Compound	Space group	Theory	Result
C15 Pt2Nd	-	r²SCAN	ħω_p (intraband, unscreened) 3.38 eV; lowest volume plasmon energy Ep 12.08 eV; solar-weighted absorptance of an optically thick sample 39 %; VLT (10 nm film) 15 %; average interband ε₂ between 800 and 2500 nm 45
Ti4NbC3N2	R-3m	r²SCAN	ħω_p (intraband, unscreened) 5.20 eV; lowest principal unscreened plasma frequency 3.89 eV; lowest volume plasmon energy Ep 12.58 eV; solar-weighted absorptance of an optically thick sample 45 %; VLT (10 nm film) 51 %; width of the photon-energy range with hyperbolic dispersion 0.00 eV
SnIrCa	Pnma	r²SCAN	ħω_p (intraband, unscreened) 4.00 eV; lowest principal unscreened plasma frequency 3.34 eV; lowest volume plasmon energy Ep 13.34 eV; −ε1/ε2 at 633 nm 0.34; solar-weighted absorptance of an optically thick sample 41 %; VLT (10 nm film) 32 %
Zn2Rh5Zr	I4/mmm	r²SCAN	ħω_p (intraband, unscreened) 4.11 eV; lowest principal unscreened plasma frequency 3.64 eV; lowest volume plasmon energy Ep 20.62 eV; −ε1/ε2 at 633 nm 0.07; solar-weighted absorptance of an optically thick sample 35 %; VLT (10 nm film) 14 %
PtRh3Sr2	R-3m	r²SCAN	ħω_p (intraband, unscreened) 4.42 eV; lowest principal unscreened plasma frequency 4.33 eV; lowest volume plasmon energy Ep 9.18 eV; −ε1/ε2 at 633 nm 0.74; solar-weighted absorptance of an optically thick sample 34 %; VLT (10 nm film) 28 %
Sc2ZrAl5	I4/mmm	r²SCAN	ħω_p (intraband, unscreened) 3.58 eV; lowest principal unscreened plasma frequency 2.69 eV; lowest volume plasmon energy Ep 15.50 eV; −ε1/ε2 at 633 nm 0.00; solar-weighted absorptance of an optically thick sample 43 %; VLT (10 nm film) 18 %
RhHf2	Fd-3m	r²SCAN	ħω_p (intraband, unscreened) 2.22 eV; lowest volume plasmon energy Ep 15.37 eV; solar-weighted absorptance of an optically thick sample 45 %; VLT (10 nm film) 24 %; average interband ε₂ between 800 and 2500 nm 39
Ga4In2Zn3	Fmmm	r²SCAN	ħω_p (intraband, unscreened) 8.27 eV; lowest principal unscreened plasma frequency 7.97 eV; lowest volume plasmon energy Ep 12.50 eV; −ε1/ε2 at 633 nm 1.9; solar-weighted absorptance of an optically thick sample 12 %; VLT (10 nm film) 10 %
Ga2ZnIr2TiLi2	P-4m2	r²SCAN	ħω_p (intraband, unscreened) 4.17 eV; lowest principal unscreened plasma frequency 3.40 eV; lowest volume plasmon energy Ep 16.50 eV; solar-weighted absorptance of an optically thick sample 46 %; VLT (10 nm film) 21 %; width of the photon-energy range with hyperbolic dispersion 0.00 eV
Sn2BaGe2	I4/mmm	r²SCAN	ħω_p (intraband, unscreened) 4.89 eV; lowest principal unscreened plasma frequency 3.35 eV; lowest volume plasmon energy Ep 11.67 eV; −ε1/ε2 at 633 nm 0.11; solar-weighted absorptance of an optically thick sample 35 %; VLT (10 nm film) 19 %
TiTaB4	P6/mmm	r²SCAN	ħω_p (intraband, unscreened) 7.10 eV; lowest volume plasmon energy Ep 23.56 eV; −ε1/ε2 at 633 nm 0.36; solar-weighted absorptance of an optically thick sample 36 %; VLT (10 nm film) 30 %; width of the photon-energy range with hyperbolic dispersion 0.00 eV
ZnPtSr3	P21/m	r²SCAN	ħω_p (intraband, unscreened) 3.16 eV; lowest principal unscreened plasma frequency 2.89 eV; lowest volume plasmon energy Ep 7.51 eV; −ε1/ε2 at 633 nm 0.64; solar-weighted absorptance of an optically thick sample 44 %; VLT (10 nm film) 53 %
IrLaGe2	Cmcm	r²SCAN	ħω_p (intraband, unscreened) 4.58 eV; lowest principal unscreened plasma frequency 2.40 eV; lowest volume plasmon energy Ep 15.41 eV; solar-weighted absorptance of an optically thick sample 46 %; VLT (10 nm film) 34 %; width of the photon-energy range with hyperbolic dispersion 0.00 eV
ordered Zr0.8Ti0.2Rh	P4/mmm	r²SCAN	ħω_p (intraband, unscreened) 4.87 eV; lowest principal unscreened plasma frequency 4.45 eV; lowest volume plasmon energy Ep 11.48 eV; −ε1/ε2 at 633 nm 0.11; solar-weighted absorptance of an optically thick sample 40 %; VLT (10 nm film) 31 %
HfNiSi2	Immm	r²SCAN	ħω_p (intraband, unscreened) 2.67 eV; lowest principal unscreened plasma frequency 2.47 eV; lowest volume plasmon energy Ep 19.73 eV; solar-weighted absorptance of an optically thick sample 46 %; VLT (10 nm film) 22 %; width of the photon-energy range with hyperbolic dispersion 0.00 eV
Sn2Pt9Pd	P4/mmm	r²SCAN	ħω_p (intraband, unscreened) 3.78 eV; lowest principal unscreened plasma frequency 3.30 eV; lowest volume plasmon energy Ep 23.40 eV; −ε1/ε2 at 633 nm 0.30; solar-weighted absorptance of an optically thick sample 36 %; VLT (10 nm film) 18 %
Y6C2PSe3	C2/m	r²SCAN	ħω_p (intraband, unscreened) 3.04 eV; lowest principal unscreened plasma frequency 2.58 eV; lowest volume plasmon energy Ep 1.06 eV; above-plasmon transparency window width 0.36 eV; solar-weighted absorptance of an optically thick sample 68 %; VLT (10 nm film) 51 %
RuAlSi	P-1	r²SCAN	ħω_p (intraband, unscreened) 1.77 eV; lowest principal unscreened plasma frequency 1.52 eV; lowest volume plasmon energy Ep 21.49 eV; interband transition threshold 0.56 eV; solar-weighted absorptance of an optically thick sample 56 %; VLT (10 nm film) 26 %
Zn4Cu4Sr	I4/m	r²SCAN	ħω_p (intraband, unscreened) 5.49 eV; lowest principal unscreened plasma frequency 5.07 eV; lowest volume plasmon energy Ep 11.02 eV; −ε1/ε2 at 633 nm 1.4; solar-weighted absorptance of an optically thick sample 26 %; VLT (10 nm film) 38 %
Ga5IrSc3	P-62m	r²SCAN	ħω_p (intraband, unscreened) 3.20 eV; lowest volume plasmon energy Ep 15.27 eV; solar-weighted absorptance of an optically thick sample 48 %; VLT (10 nm film) 19 %; width of the photon-energy range with hyperbolic dispersion 0.00 eV; average interband ε₂ between 800 and 2500 nm 28
ZnIrLa2	Amm2	r²SCAN	ħω_p (intraband, unscreened) 3.57 eV; lowest principal unscreened plasma frequency 3.12 eV; lowest volume plasmon energy Ep 12.22 eV; solar-weighted absorptance of an optically thick sample 42 %; VLT (10 nm film) 27 %; width of the photon-energy range with hyperbolic dispersion 0.00 eV
IrPtTe3	R-3m	r2SCAN+rVV10	ħω_p (intraband, unscreened) 4.60 eV; lowest principal unscreened plasma frequency 3.18 eV; lowest volume plasmon energy Ep 19.82 eV; −ε1/ε2 at 633 nm 0.01; solar-weighted absorptance of an optically thick sample 42 %; VLT (10 nm film) 28 %
ZrCu2Zn	Fm-3m	r²SCAN	ħω_p (intraband, unscreened) 4.47 eV; lowest volume plasmon energy Ep 14.70 eV; −ε1/ε2 at 633 nm 0.19; solar-weighted absorptance of an optically thick sample 48 %; VLT (10 nm film) 40 %; average interband ε₂ between 800 and 2500 nm 28
Ga8Yb3	Immm	r²SCAN	ħω_p (intraband, unscreened) 3.62 eV; lowest principal unscreened plasma frequency 2.35 eV; lowest volume plasmon energy Ep 13.63 eV; solar-weighted absorptance of an optically thick sample 41 %; VLT (10 nm film) 19 %; width of the photon-energy range with hyperbolic dispersion 0.00 eV
SrLaPt8B2	P6/mmm	r²SCAN	ħω_p (intraband, unscreened) 3.82 eV; lowest principal unscreened plasma frequency 3.12 eV; lowest volume plasmon energy Ep 10.47 eV; −ε1/ε2 at 633 nm 0.10; solar-weighted absorptance of an optically thick sample 42 %; VLT (10 nm film) 26 %
Nb5Hf	Cmmm	r²SCAN	ħω_p (intraband, unscreened) 6.28 eV; lowest principal unscreened plasma frequency 5.84 eV; lowest volume plasmon energy Ep 12.97 eV; −ε1/ε2 at 633 nm 0.50; solar-weighted absorptance of an optically thick sample 30 %; VLT (10 nm film) 29 %
YRuAl	Pbcm	r²SCAN	ħω_p (intraband, unscreened) 2.75 eV; lowest principal unscreened plasma frequency 2.23 eV; lowest volume plasmon energy Ep 15.93 eV; −ε1/ε2 at 633 nm 0.05; solar-weighted absorptance of an optically thick sample 43 %; VLT (10 nm film) 23 %
ZnAgCa	Imm2	r²SCAN	ħω_p (intraband, unscreened) 4.93 eV; lowest principal unscreened plasma frequency 4.30 eV; lowest volume plasmon energy Ep 10.51 eV; −ε1/ε2 at 633 nm 0.93; solar-weighted absorptance of an optically thick sample 27 %; VLT (10 nm film) 31 %
MgCu5Zn2	P4/mmm	r²SCAN	ħω_p (intraband, unscreened) 8.69 eV; lowest volume plasmon energy Ep 12.90 eV; −ε1/ε2 at 633 nm 6.2; solar-weighted absorptance of an optically thick sample 17 %; VLT (10 nm film) 60 %; width of the photon-energy range with hyperbolic dispersion 0.00 eV
Zn24Mg5	I-43m	r²SCAN	ħω_p (intraband, unscreened) 5.46 eV; lowest volume plasmon energy Ep 12.04 eV; −ε1/ε2 at 633 nm 1.1; solar-weighted absorptance of an optically thick sample 17 %; VLT (10 nm film) 12 %; average interband ε₂ between 800 and 2500 nm 83
V3NbC2As2	P3m1	r²SCAN	ħω_p (intraband, unscreened) 4.06 eV; lowest principal unscreened plasma frequency 3.86 eV; lowest volume plasmon energy Ep 21.31 eV; −ε1/ε2 at 633 nm 0.08; solar-weighted absorptance of an optically thick sample 43 %; VLT (10 nm film) 25 %
Ir5Ru2Mn	I4/mmm	r²SCAN	ħω_p (intraband, unscreened) 5.73 eV; lowest principal unscreened plasma frequency 4.26 eV; −ε1/ε2 at 633 nm 0.41; solar-weighted absorptance of an optically thick sample 24 %; VLT (10 nm film) 9 %; width of the photon-energy range with hyperbolic dispersion 0.00 eV